Computed values

When bismutocolumbite (bismuth niobate) is calculated with r2SCAN, the EFG tensor eigenvalue Vzz for Bi is -48.3 ×10²¹ V/m², the EFG asymmetry parameter η at the Bi site is 0.35, the magnitude of e²qQ/h at the Bi site is 493 MHz, the highest-frequency Bi NQR line is 81.4 MHz, the EFG tensor eigenvalue Vzz for Nb is 2.85 ×10²¹ V/m² and the EFG asymmetry parameter η at the Nb site is 1.

When ordered Ba0.5Sr0.5CuSb (P-3m1) is calculated with r2SCAN+rVV10, the EFG tensor eigenvalue Vzz for Ba is -4.24 ×10²¹ V/m², the EFG asymmetry parameter η at the Ba site is 0.00, the magnitude of e²qQ/h at the Ba site is 24.2 MHz, the highest-frequency Ba NQR line is 12.1 MHz, the EFG tensor eigenvalue Vzz for Sr is -0.89 ×10²¹ V/m² and the EFG asymmetry parameter η at the Sr site is 0.00.

We ran r2SCAN+rVV10 on SrSnGe2S6 (C2/c) and found that its EFG tensor eigenvalue Vzz for Ge is -5.73 ×10²¹ V/m², its EFG asymmetry parameter η at the Ge site is 0.83, its magnitude of e²qQ/h at the Ge site is 27.1 MHz and its highest-frequency Ge NQR line is 4.26 MHz.

When TaNb4Si3 (I4/mcm) is calculated with r2SCAN, the EFG tensor eigenvalue Vzz for Ta is -5.70 ×10²¹ V/m², the EFG asymmetry parameter η at the Ta site is 0.00, the magnitude of e²qQ/h at the Ta site is 437 MHz, the highest-frequency Ta NQR line is 93.7 MHz, the EFG tensor eigenvalue Vzz for Nb is -0.80 ×10²¹ V/m² and the EFG asymmetry parameter η at the Nb site is 0.11.

We ran r2SCAN on SrZnIn3 (Cmcm) and found that its EFG tensor eigenvalue Vzz for Sr is 2.08 ×10²¹ V/m², its EFG asymmetry parameter η at the Sr site is 0.07, its magnitude of e²qQ/h at the Sr site is 15.3 MHz, its highest-frequency Sr NQR line is 2.55 MHz, its EFG tensor eigenvalue Vzz for Zn is -2.52 ×10²¹ V/m² and its EFG asymmetry parameter η at the Zn site is 0.03.

We ran r2SCAN on Ni8Ge2B3 (Pmmn) and found that its EFG tensor eigenvalue Vzz for Ge is 10.2 ×10²¹ V/m², its EFG asymmetry parameter η at the Ge site is 0.15, its magnitude of e²qQ/h at the Ge site is 48.4 MHz and its highest-frequency Ge NQR line is 8.05 MHz.

We ran r2SCAN+U on Tl3Zn2MnF9 (P-3m1) and found that its EFG tensor eigenvalue Vzz for Zn is 0.095 ×10²¹ V/m², its EFG asymmetry parameter η at the Zn site is 0.05, its magnitude of e²qQ/h at the Zn site is 0.281 MHz, its highest-frequency Zn NQR line is 0.084 MHz, its EFG tensor eigenvalue Vzz for Mn is -0.23 ×10²¹ V/m² and its EFG asymmetry parameter η at the Mn site is 0.03.

When NaTlCaF6 (P4_2nm) is calculated with r2SCAN, the EFG tensor eigenvalue Vzz for Na is 0.63 ×10²¹ V/m², the EFG asymmetry parameter η at the Na site is 0.42, the magnitude of e²qQ/h at the Na site is 1.59 MHz, the highest-frequency Na NQR line is 0.820 MHz, the EFG tensor eigenvalue Vzz for Tl is 11.1 ×10²¹ V/m² and the EFG asymmetry parameter η at the Tl site is 0.66.

We ran r2SCAN on Sc3Ru (Immm) and found that its EFG tensor eigenvalue Vzz for Ru is 10.6 ×10²¹ V/m², its EFG asymmetry parameter η at the Ru site is 0.98, its magnitude of e²qQ/h at the Ru site is 117 MHz and its highest-frequency Ru NQR line is 31.2 MHz.

We ran r2SCAN on V2CoPtH (P4/mmm) and found that its EFG tensor eigenvalue Vzz for V is -2.22 ×10²¹ V/m², its EFG asymmetry parameter η at the V site is 0.59, its magnitude of e²qQ/h at the V site is 2.79 MHz, its highest-frequency V NQR line is 0.575 MHz, its EFG tensor eigenvalue Vzz for Co is 4.90 ×10²¹ V/m² and its EFG asymmetry parameter η at the Co site is 0.32.

We ran r2SCAN+rVV10 on C13H19ClO4 (P2_1) and found that its EFG tensor eigenvalue Vzz for Cl is 34.5 ×10²¹ V/m², its EFG asymmetry parameter η at the Cl site is 0.03, its magnitude of e²qQ/h at the Cl site is 68.2 MHz and its highest-frequency Cl NQR line is 34.1 MHz.

We ran r2SCAN+rVV10 on Ba6Ga2NF (Fm-3m) and found that its EFG tensor eigenvalue Vzz for F is 0.00 ×10²¹ V/m².